HfNbSn in No. 139 by r²SCAN → surface energy of the lowest termination of the easiest face 1.20 J/m², work function of the lowest termination of the easiest face 3.76 eV